Computed values

AgCr7N16 (Amm2) / r²SCAN / volume of the conventional unit cell 423.8 Å³ / number of atoms in the cell 48 / volume per atom 8.830 Å³